{"formula": "LiGaGeSe4", "sg": "I-4, no. 82", "xc": "r2SCAN meta-GGA", "r2SCAN electronic dielectric constant": 6.30}
{"formula": "ZnGa2GeN4", "sg": "I-42m, no. 121", "xc": "r2SCAN meta-GGA", "r2SCAN electronic dielectric constant": 5.53}
{"formula": "Ga4SnS7", "sg": "Pmn2_1, no. 31", "xc": "r2SCAN meta-GGA", "r2SCAN electronic dielectric constant": 5.70}